First-principles data

r2SCAN with HSE06 band edges gives O on Bi's site in Y3BiO3 in C2/m a transition level ε(+1/0) measured from the VBM of 0.15 eV, a transition level ε(+1/0) measured down from the CBM of 0.56 eV, a transition level ε(0/-1) measured from the VBM of 0.41 eV and a transition level ε(0/-1) measured down from the CBM of 0.30 eV.
GGA-PBEsol gives Sn$_{\mathrm{Pd}}$ (8-fold site) in CoPd$_{3}$Se$_{6}$ in R-3 (1 out of 12) an electronic DOS in a window of about ±0.4 eV centered on the Fermi energy of 0.558 states/eV per atom.
GGA-PBEsol predicts that In4P2AsSb in I-4 has a volume per atom of 28 Å^3/atom.
r²SCAN predicts that ScPd$_{5}$Sn in P4/mmm has a theoretical band-gap energy of 0.0 eV.
r2SCAN+U predicts that NiCoGaO$_{4}$ in P4$_{1}$22 has a 3d-projected electron count per Ni site in the occupied bands of 8.2, an occupied Ni 3d band center relative to the valence band maximum of -2.38 eV, a 3d-projected electron count per Co site in the occupied bands of 7.1, an occupied Co 3d band center relative to the valence band maximum of -2.57 eV, a 4s-projected electron count per Ga site in the occupied bands of 0.5 and an occupied Ga 4s band center relative to the valence band maximum of -6.56 eV.
r2SCAN+DMFT at 600 K with a fixed double counting gives NaSr$_{7}$Ti$_{4}$V$_{4}$N$_{16}$ in Cm (double counting: fixed, bands: r2scan, kelvin: 600) a magnetic-ion PDOS normalized to the total DOS at the poorer DMFT gap edge (0 when the gap is absent or determined by a wide band) of 0.00 %.
r2SCAN+D3(BJ) gives CaC2 in P42/mnm a theoretical band-gap energy of 2.3 eV.
r²SCAN predicts that Ti$_{4}$Ir$_{2}$O in Fd-3m has a total magnetic moment per atom of 0.1 Bohr magnetons per atom.
r²SCAN predicts that a (100)-oriented Au$_{2}$HfAl surface in Fm-3m (a half-occupied layer of Au termination above HfAl) has an E$_{vac}$ − E$_{F}$ of 4.7 eV.
r2SCAN+U gives MnGa2O4 in Fd-3m a 2p-projected electron count per O site in the occupied bands of 5.0 and an occupied O 2p band center relative to the valence band maximum of -3.46 eV.
r2SCAN+rVV10 gives C$_{4}$H$_{6}$CuO$_{6}$ in P2$_{1}$/c an onset of opposite-spin states below the top of the valence band of 0.08 eV and an opposite-spin conduction band edge above the CBM of 2.78 eV.
Boltzmann equation in r2SCAN predicts that Rb$_{2}$PbO$_{3}$ in Cmc2$_{1}$ has a fraction of the phonon thermal conductivity carried by interband tunneling at 300 K (r2SCAN BTE) of 19.89 %, a max/min LTC anisotropy at 300 K (DFT-r2SCAN + BTE) of 1.90, a r2SCAN BTE phonon thermal conductivity κ$_{ph}$ in the direction of poorest heat conduction at 300 K of 0.88 W/mK, a r2SCAN BTE mode-averaged phonon linewidth normalized by frequency at 300 K of 6.98 % and an average lattice thermal conductivity at 300 K (r2SCAN) of 1.2 W/mK.
PET-OMat-S (machine-learned potential) gives Fe$_{5}$S$_{4}$ in I4/m a bulk modulus of 13 GPa.
HSE gives CrHfAs$_{2}$ in P-3m1 (biaxially strained by +1% in the (0001) plane) a volume per atom of 19 Å^3/atom.
HSE predicts that Sm(NO3)3·6H2O in P-1 (remark: 4f levels left out) has a theoretical band-gap energy of 5.4 eV.
r²SCAN gives InNbS$_{2}$ in P-6m2 a superconducting gap Δ of 0.37 meV, a spread in the pairing gap Δ of 100 %, a λ$_{L}$ of 82 nm, a superconducting coherence length of 140 nm, a phonon-enhanced Sommerfeld coefficient of 6.9 mJ/(K² mol of formula units) and a spin-summed Fermi-level DOS of 0.43 per eV per atom.
DFT-LDA gives Mo$_{4}$Cu$_{3}$Pt in Cmm2 an electronic DOS in a window of about ±0.2 eV centered on the Fermi energy of 0.688 states/eV per atom.
r²SCAN gives ZrPt$_{5}$Al in P4/mmm a stiffness coefficient c$_{11}$ of 316 GPa, a stiffness coefficient c$_{12}$ of 172 GPa, a stiffness coefficient c$_{13}$ of 159 GPa, a stiffness coefficient c$_{33}$ of 297 GPa, a stiffness coefficient c$_{44}$ of 101 GPa and a stiffness coefficient c$_{66}$ of 126 GPa.
r2SCAN+rVV10 shifted to the HSE06 gap predicts that In2SiS3 in P-1 has a long-wavelength refractive index of 2.84, an ε$_{inf}$ of 8.05, a RI at 589 nm of 3.45, a long-wavelength birefringence of 0.309, a birefringence at 589 nm of 0.737 and an optical absorption edge at 1 μm⁻¹ (direct transitions only) of 2.10 eV.
MACE-MPA-0 (machine-learned potential) predicts that PdNi$_{2}$InSb in P3m1 (biaxially strained by +1% in the (0001) plane) has an E$_{strained}$ − E$_{unstrained}$ of 2.504 meV/atom and an average in-plane normal stress (+ tensile, − compressive) of 2.342 GPa.
r2SCANh predicts that TiPoO4 in Pnna (remark: without LO-TO splitting) has an ω$_{max}$(Γ) of 784 1/cm.
r²SCAN predicts that AgAl$_{3}$As$_{2}$Se$_{2}$ in P-4m2 has an ε(0) of 9.
r²SCAN gives Mg$_{2}$PdIn in P4/mmm a temperature coefficient of resistance (TCR) at 300 K of 0.35 % per K, a ρ(77 K) of 1.2 μΩ-cm, a resistivity of a 8 nm nanowire along the most favorable of the three axes at 300 K of 15 μΩ-cm, an electronic mean free path λ at T = 300 K weighted by contribution to the current of 21 nm, a Drude lifetime τ$_{D}$ at T = 300 K of 16 fs and a κ$_{e}$ (Wiedemann–Franz, 300 K) of 120 W/mK.
r²SCAN gives UNiGe in Pnma a shear modulus of 58 GPa and a Young's modulus of 143 GPa.
HSE06 + SOC predicts that negative charge carriers (e⁻) in Zn$_{2}$SnSiAs$_{4}$ in I-42m has a thermopower at 900 K for a doping level of 1e+18 cm⁻³ of -419 μV K⁻¹, a thermopower at 900 K for a doping level of 1e+19 cm⁻³ of -310 μV K⁻¹ and a thermopower at 900 K for a doping level of 1e+20 cm⁻³ of -145 μV K⁻¹.
r²SCAN gives Pt$_{2}$Ta$_{9}$S$_{6}$ in P-62m a shear modulus of 53.5 GPa, a Young's modulus of 143 GPa, a Poisson's ratio σ of 0.33, a crystal density of 11.5 g/cm³, a bulk modulus of elasticity of 142 GPa and a universal anisotropy of 0.34.
r2SCAN with hybrid band edges predicts that Y$_{0.8}$Ga$_{0.2}$O$_{1.5}$ deposited on gallium nitride (remark: a learned potential made the glass) has a valence-band edge of GaN above that of Y$_{0.8}$Ga$_{0.2}$O$_{1.5}$ of 1.163 eV.
r²SCAN predicts that BaCaF$_{4}$ in P4/mmm has a magnitude of e²qQ/h at the Ca site of 1.23 MHz, a highest zero-field quadrupole resonance frequency of the Ca nuclei of 0.264 MHz, a V$_{zz}$ at the F nucleus of 1.95 ×10²¹ V/m² and a fluorine electric field gradient (EFG) asymmetry parameter of 0.91.
r2SCAN+rVV10 gives recoil-free γ-ray resonance absorption by neptunium-237 in Tl$_{3}$ThNp$_{2}$Te$_{6}$ in C2/m a δ(Np) relative to NpAl$_{2}$ of 23 mm/s.
r2SCAN+rVV10 gives C$_{23}$H$_{34}$O$_{3}$ in P1 a conduction-band effective mass along the [1−10] axis of 7.8 mₑ.
r²SCAN gives ZrTi$_{2}$Pt$_{9}$ in P4/mmm a shear modulus of 117 GPa, a Young's modulus of 303 GPa, a Poisson's ratio σ of 0.30, a crystal density of 17.4 g/cm³, a bulk modulus of elasticity of 253 GPa and a universal anisotropy of 0.25.
r²SCAN predicts that Zr$_{\mathrm{In}}$ (site 2 of 2) in indium(III) antimonide-IV in Cmcm (1 out of 12) has an electronic DOS in a window of about ±0.4 eV centered on the Fermi energy of 0.372 states/eV per atom.